First-principles data

| compound | symmetry | system | functional | remark | result |
|---|---|---|---|---|---|
| layered antiperovskite Li₇O₂Br₃ | I4/mmm, No. 139 | holes | r2SCAN+SOC | - | thermopower S with 1e+18 carriers/cm³ at 900 K 843 uV/K; thermopower S with 1e+19 carriers/cm³ at 900 K 644 uV/K; thermopower S with 1e+20 carriers/cm³ at 900 K 446 uV/K; thermopower S with 1e+21 carriers/cm³ at 900 K 251 uV/K |
| β-Ga₂O₃/β-Ga₁.₂₅Al₀.₇₅O₃ interface, strained to β-AlGaO₃ (010) | - | - | a dielectric-dependent hybrid+SOC | - | conduction band offset of β-Ga1.25Al0.75O3 with respect to β-Ga2O3 0.820 eV; calculated band gap of β-Ga₂O₃ 5.234 eV; calculated band gap of β-Ga1.25Al0.75O3 6.045 eV |
| ZrIr₆Zn₅ | Cmmm, No. 65 | - | r2SCAN | - | mean Zr Bader volume 11.0 Å3; mean Ir Bader volume 18.3 Å3; mean Zn Bader volume 9.9 Å3 |
| YSbS₃ | P2₁/m, No. 11 | - | r2SCAN+rVV10 | - | frequency of the highest phonon mode 344 cm⁻¹; ⟨ω_ph⟩ 184 cm⁻¹; Θ_D from the first moment of the phonon DOS 354 K; largest gap in the phonon spectrum 0 cm⁻¹; ZPVE 34.3 meV per atom; isochoric specific heat capacity (298 K) 0.377 J/g·K |
| potassium cuprate(III) | Cmcm, No. 63 | (010)-oriented surface, top layer K, then 2 O, from the bulk band edges | r2SCAN | - | surface electron affinity 1.91 eV |
| BePbZn2S4 | I-42m | - | AK13 | - | calculated direct band gap 3.264 eV |
| LaY₃N₄ | P2/c, No. 13 | - | r2SCAN | - | energy above hull (E_hull) 44 meV per atom; cohesive energy E_c 6.24 eV per atom; ρ_calc 6.12 g/cm3 |
| NiCo₃O₈ | R3̄m, No. 166 | - | r2SCAN+U+rVV10 | without LO-TO splitting | highest Γ-point phonon frequency 651 cm⁻¹ |
| CsTbZnSe₃ | Cmcm, No. 63 | Vac_Tb center, in the growth that favours it most | r2SCAN+rVV10 with HSE06 band edges | further charges may be stable | E_form at the VBM (q = -3) 5.89 eV |
| Li2Sr2PuN4 | C2/m | - | r2SCAN | - | VB1–VB2 splitting in the spin channel of the VBM 0.52 eV |
| C49 ZrSi₂(001)/orthorhombic SrNb₆O₁₆(010) | - | - | r2SCAN+rVV10 | this method failed a lab check: work of separation | ideal work of separation 1.69 J/m^2 |
| Fr₃GaF₆ | Fm3̄m, No. 225 | - | r2SCAN shifted to the HSE06 gap+SOC | - | long-wavelength refractive index 1.56; electronic dielectric constant 2.42; refractive index at 589 nm 1.57; Abbe no. 76; direct absorption onset at α = 1 μm⁻¹ 7.69 eV; calculated absorption edge offset above E_g 0.65 eV |
| Ba4OCl6 | P63mc | - | r2SCAN+rVV10 and r2SCAN | - | frequency of the most intense IR-active phonon 339 cm⁻¹; maximum IR mode intensity 740 km/mol; total infrared absorption intensity 2588 km/mol; maximum polar-mode LO frequency ω_LO 374 cm⁻¹ |
| Ir₈Pd | I4/mmm, No. 139 | - | r2SCAN | - | bare intraband plasma frequency ħω_p 6.84 eV; minimum unscreened ħω_p over polarizations 6.73 eV; −ε_1/ε_2 at 633 nm 0.75; total solar absorptance of an opaque surface 20 %; fraction of daylight transmitted by a 10-nm-thick film 9 %; spectral width of the indefinite-permittivity range 0.00 eV |
| Bi₂O₂(SO₄) | C2/c, No. 15 | - | r2SCAN shifted to the HSE06 gap+SOC | - | direct absorption onset at α = 1 μm⁻¹ 3.90 eV; calculated absorption edge offset above E_g 0.51 eV; direct absorption onset at α = 10 μm⁻¹ 3.95 eV; 589 nm absorption coefficient due to k-conserving transitions 0.00 per μm; theoretical maximum power conversion efficiency of a 0.5 μm thick solar cell from direct absorption 0.1 % |
| Na2BaMg(PO4)2 | P-3 | (10-10) surface, ending in O over NaPO | r2SCAN | - | surface energy γ 1.06 J/m^2 |
| C9H6O7Sr | P-1 | - | r2SCAN+rVV10 | - | hole effective mass m_h* at 24° from [010] 2.6 m_0; hole effective mass m_h* at 2° to the [11̄1̄] axis 5.8 m_0; effective mass of holes at 31° to the a-axis 25 m_0 |
| Sr₂Ti₂O₅ | P4/mmm, No. 123 | - | HSE12s | - | elastic stiffness coefficient c33 173.2 GPa; elastic stiffness coefficient c44 41.45 GPa; Poisson's ratio (Voigt–Reuss–Hill average) 0.293; longitudinal wave speed c_L in a polycrystal 7.035 km s⁻¹; polycrystalline transverse sound velocity 3.807 km s⁻¹; elastic Debye temperature θ_D 541.0 K |
| Ca₂Ni₂Ga₃ | C2/m, No. 12 | - | r2SCAN | - | volume per atom 18.2 A^3/atom |
| LiBaP | P6₃/mmc, No. 194 | - | r2SCAN+rVV10 | - | G-modulus 32.1 GPa; Young's modulus of elasticity 77.1 GPa; Poisson ratio (ν) 0.20; ρ_calc 3.82 g/cm3; bulk modulus B 43.2 GPa; universal anisotropy factor A_U 0.09 |
| NaBC | P6₃/mmc, No. 194 | - | HSE06 | - | calculated direct band gap 1.959 eV |
| Hf2TiN2 | Pnma | - | r2SCAN | - | main component V_zz of the EFG tensor at Ti -5.02 ×10²¹ V/m²; Ti quadrupolar asymmetry parameter η_Q 0.41; size of the Ti NMR quadrupolar coupling C_Q 30.0 MHz; highest Ti NQR frequency 6.31 MHz |
| Sn contact on β-Ga₂O₃(001) | - | - | r2SCAN with HSE06 band edges | this method failed its lab check | n-type barrier height 1.11 eV; p-type barrier height 3.07 eV |
| La₄RuBi₂ | I4/mmm, No. 139 | - | r2SCAN+rVV10 | - | main component V_zz of the EFG tensor at Ru -15.9 ×10²¹ V/m²; Ru quadrupolar asymmetry parameter η_Q 0.00; size of the Ru NMR quadrupolar coupling C_Q 176 MHz; highest Ru NQR frequency 52.9 MHz; main component V_zz of the EFG tensor at Bi -15.6 ×10²¹ V/m²; Bi quadrupolar asymmetry parameter η_Q 0.00 |
| Ca₃Ni₂Sn₇ | Cmmm, No. 65 | - | r2SCAN | - | main component V_zz of the EFG tensor at Ni -1.43 ×10²¹ V/m²; Ni quadrupolar asymmetry parameter η_Q 0.37; size of the Ni NMR quadrupolar coupling C_Q 5.60 MHz; highest Ni NQR frequency 2.86 MHz |
| Cd₀.₄₃₇₅Hg₀.₅₆₂₅Se/ZnTe₀.₉₃₇₅Se₀.₀₆₂₅ interface, strained to GaSb (110) | - | - | HSE06+SOC | - | conduction band offset of ZnTe0.9375Se0.0625 with respect to Cd0.4375Hg0.5625Se 1.765 eV; valence band offset of Cd0.4375Hg0.5625Se with respect to ZnTe0.9375Se0.0625 -0.338 eV; calculated band gap of Cd0.4375Hg0.5625Se 0.401 eV; calculated band gap of ZnTe0.9375Se0.0625 1.829 eV |
| hexagonal CdS(112̄0)/trigonal CaMg₂N₂(101̄1) heterojunction | - | - | r2SCAN+rVV10 with HSE06 band edges | - | valence band offset of CdS with respect to CaMg₂N₂ -0.886 eV; conduction band offset of CdS with respect to CaMg₂N₂ -2.00 eV |
| Na2TeBr6 | R-3 | at 300 K | r2SCAN+rVV10 | - | upper cut-off frequency enclosing 50% of the integrated spectral thermal conductivity κ(ω) 28 cm⁻¹; upper cut-off frequency enclosing 90% of the integrated spectral thermal conductivity κ(ω) 78 cm⁻¹ |
| Ba₂AcRhO₆ | C2/m, No. 12 | - | r2SCAN | - | mean Rh spin moment together with the spin it induces in its surroundings 1.99 μ_B |
| BiSc(BO₃)₂ | R3̄, No. 148 | - | r2SCAN | - | root-mean-square displacement of oxygen along the c axis at 298 K 0.108 Å; u_rms of O perpendicular to c at 298 K 0.086 Å |
| Sr₂MgBi₂ | Cmc2₁, No. 36 | electrons | HSE06+SOC | - | maximum PF/τ at 300 K with a Seebeck coefficient of at least 100 μV/K in magnitude 3.5 ×10¹⁰ W/(m K² s); maximum PF/τ at 900 K with a Seebeck coefficient of at least 100 μV/K in magnitude 18 ×10¹⁰ W/(m K² s) |
| (NH₄)₂CO₃·H₂O | Pnma, No. 62 | - | r2SCAN+rVV10 | - | energy above hull (E_hull) 0.0 meV per atom; cohesive energy E_c 3.92 eV per atom; ρ_calc 1.32 g/cm3 |